At the HSE06 level, the (0001) surface plane of Ba2MgH6 (space group P-3m1, No. 164) (outermost layer Ba, subsurface 3 H, from the bulk band edges) shows a conduction band minimum below the vacuum level of 0.23 eV. According to r2SCAN, the (103) surface plane of LiErO2 (space group I41/amd, No. 141) (outermost layer Li, subsurface O and O, from the bulk band edges) (remark: 4f levels left out) has a conduction band minimum below the vacuum level of 0.52 eV.